EAM (force field) gives Fe2Pt3Ni3 (Pmmm) a cell volume V (8 atoms) of 97.27 Å³.
PET-OMat-S (machine-learned potential) gives TiMoN2 (P-3m1) a conventional cell volume of 39.67 Å³ and a number of formula units Z of 1.